Simulation summary

largely disordered Al3Y on amorphous HfSiO4 with 4.5 O/nm² between them was studied in r2SCAN meta-GGA (remark: a learned potential made the glass), where its work function Φ of the detached electrode equals 3.350 eV.
Within r2SCAN meta-GGA, the crystalline MoZrN$_{2}$/a-Al$_{2}$O$_{3}$ interface, with 7 interfacial O atoms per nm² (remark: a learned potential made the glass) is found to have a work function Φ of the detached electrode of 5.118 eV.
the Mg$_{3}$Si/a-HfSiO$_{4}$ interface was studied in r2SCAN meta-GGA (remark: a learned potential made the glass), where its work function Φ of the detached electrode equals 3.46 eV.
the Ba$_{3}$Al/a-HfO$_{2}$ interface was studied in r2SCAN meta-GGA (remark: a learned potential made the glass), where its work function Φ of the detached electrode equals 2.324 eV.
PtSc on amorphous HfO2 was studied in r2SCAN meta-GGA (remark: a learned potential made the glass), where its work function Φ of the detached electrode equals 3.16 eV and its work per unit area to separate the interface without relaxation equals 3.08 J m-2.
Within r2SCAN meta-GGA, the crystalline Nb$_{3}$Os/a-Al$_{2}$O$_{3}$ interface (remark: a learned potential made the glass) is found to have a work function Φ of the detached electrode of 4.458 eV and a work per unit area to separate the interface without relaxation of 2.993 J m-2.
Within r2SCAN meta-GGA, the crystalline ZrC/a-ZrO$_{2}$ interface, with 4.5 interfacial O atoms per nm² (remark: a learned potential made the glass) is found to have a work function Φ of the detached electrode of 4.746 eV.
Within r2SCAN meta-GGA, Ta3Be on amorphous ZrO2 (remark: a learned potential made the glass) is found to have a work function Φ of the detached electrode of 4.11 eV and a work per unit area to separate the interface without relaxation of 3.71 J m-2.
Within r2SCAN meta-GGA, the VZr/a-Al$_{2}$O$_{3}$ interface (remark: a learned potential made the glass) is found to have a work function Φ of the detached electrode of 3.44 eV and a work per unit area to separate the interface without relaxation of 3.31 J m-2.
Within r2SCAN meta-GGA, the crystalline ZrC/a-HfO$_{2}$ interface, with 2 interfacial O atoms per nm² (remark: a learned potential made the glass) is found to have a work function Φ of the detached electrode of 4.520 eV and a work per unit area to separate the interface without relaxation of 3.404 J m-2.
the Ir$_{3}$Mo/a-HfSiO$_{4}$ interface was studied in r2SCAN meta-GGA (remark: a learned potential made the glass), where its work function Φ of the detached electrode equals 4.675 eV and its work per unit area to separate the interface without relaxation equals 1.352 J m-2.